| Formula | Space group | Case | Method | Remark | Result |
|---|---|---|---|---|---|
| Ag₂In₂Te₃S | C2, #5 | point defect V(Te), site 2a at 0 0.73 0 | DD-RSH-CAM | further charges may be stable | transition level ε(0/2+) measured from the VBM 0.33 eV; transition level ε(0/2+) measured down from the CBM 1.00 eV; transition level ε(2−/0) measured from the VBM 1.29 eV; transition level ε(2−/0) measured down from the CBM 0.03 eV |
| double perovskite Ba2YSbO6 | Fm-3m | start: r²SCAN | G0W0 from r2SCAN | - | lowest direct QP gap from one-shot GW starting from r2SCAN 6.34 eV; lowest direct bandgap relative to the fundamental bandgap (one-shot GW from r2SCAN) 0.00 eV |